GW (G0W0 from PBE) predicts that rock-salt barium sulfide ((001) in-plane biaxial strain of -1%) has a calculated E_gap of 3.5 eV. In experiments on unstrained BaS (Fm-3m), the band gap is 3.78 eV.

HSE06 gives PbAs₂O₆ (No. 162) a calculated E_gap of 3.9 eV.

HSE06 with spin-orbit coupling predicts that La2SnTe3 (P-4m2) has a calculated E_gap of 0.0 eV.

HSE06 gives RbBi(IO₃)₄ (No. 9) a calculated E_gap of 4.5 eV.